* Nb3ZrO8 (space group Cmmm): SevenNet-l3i5 (machine-learned potential) cell volume V 260.3 Å³, number of atoms in the cell 24
* Sc2Ga2AlN5 (space group R-3m): MACE-MPA-0 (machine-learned potential) cell volume V (hexagonal axes) 305.0 Å³, number of formula units Z 3
* TaVO5 (space group P-1): DFT (PBEsol) cell volume V (14 atoms) 154.3 Å³
* L12 ScIr3 (space group Pm-3m): DFT-LDA cell volume V (4 atoms) 57.75 Å³, volume per atom 14.44 Å³
* Tl(NH3)2Cl (space group C2/c): r²SCAN+rVV10 cell volume V (40 atoms) 490.4 Å³
* LuFe4P2 (space group P42/mnm): DFT (PBEsol) cell volume V (Z = 2) 166.9 Å³
* Cu2ZnSnSe3S (space group P1): HSE06 hybrid DFT cell volume V 180.9 Å³, number of atoms in the cell 8
* Sr8Ag (space group I4/mmm): r2SCAN meta-GGA cell volume V (Z = 2) 888.4 Å³
* wurtzite BN: r²SCAN+rVV10 cell volume V 23.52 Å³, number of formula units Z 2
* Ni3B2 (space group C2/c): r2SCAN meta-GGA cell volume V 174.6 Å³, number of atoms in the cell 20
* HfZr2VN4 (space group P3m1): N12 cell volume V (8 atoms) 85.93 Å³
* NaLi2TaO4 (space group Pmn21): r2SCAN meta-GGA cell volume V 199.5 Å³, number of atoms in the cell 16
* Ti8CN3 (space group C2/m): r2SCAN meta-GGA cell volume V (24 atoms) 301.2 Å³, volume per atom 12.55 Å³
* Mg2PbBi2 (space group P-3m1): optB86b-vdW cell volume V 155.6 Å³, number of atoms in the cell 5
* B1 InN: DFT (PBE) cell volume V 103.8 Å³, number of formula units Z 4
* Ir2MnSi (space group I4/mmm): r2SCAN meta-GGA cell volume V 107.0 Å³, number of atoms in the cell 8, volume per atom 13.37 Å³
* KIrTe2 (space group R-3m): r²SCAN+rVV10 cell volume V (hexagonal axes, Z = 3) 331.4 Å³
* KCeTe2 (space group R-3m): r²SCAN+rVV10 cell volume V (hexagonal axes) 452.5 Å³, number of formula units Z 3
* Si2GeC (space group P-4m2): GFN1-xTB (tight binding) cell volume V 65.23 Å³, number of formula units Z 1, volume per atom 16.31 Å³
* TiTa2W6 (space group P-31m): DFT (PBEsol) cell volume V 144.2 Å³, number of formula units Z 1
* La2ZnO4 (space group I4/mmm): r2SCAN meta-GGA cell volume V (14 atoms) 205.1 Å³, volume per atom 14.65 Å³
* Pd9Pt6Cu17 (space group Fm-3m): r2SCAN meta-GGA cell volume V 1690 Å³, number of atoms in the cell 128
* Li4VTcO8 (space group F-43m): r2SCAN meta-GGA cell volume V (56 atoms) 571.2 Å³
* Hf3GeO8 (space group P1): r2SCAN meta-GGA cell volume V (Z = 1) 133.3 Å³
* InAlPAs (space group R3m): DFT-LDA cell volume V (hexagonal axes, 12 atoms) 281.1 Å³
* BaLu2Te4 (space group C2/m): r²SCAN+rVV10 cell volume V (Z = 2) 521.5 Å³
* Al3O4 (space group C2/c): r2SCAN meta-GGA cell volume V 1323 Å³, number of formula units Z 20
* TiNbRu4IrAl3 (space group Amm2): DFT (PBE) cell volume V 289.4 Å³, number of formula units Z 2
* KCu6Se6 (space group Fmmm): r2SCAN meta-GGA cell volume V (Z = 4) 1260 Å³, volume per atom 24.23 Å³
* Pb2Cd2S3Te (space group R3m): r2SCAN meta-GGA cell volume V (hexagonal axes, 24 atoms) 764.1 Å³, volume per atom 31.84 Å³
* KLuS2 (space group R-3m): r²SCAN+rVV10 cell volume V (hexagonal axes, 12 atoms) 292.5 Å³, volume per atom 24.38 Å³
* SiSn (space group I-4): DFT (PBEsol) cell volume V 531.6 Å³, number of formula units Z 10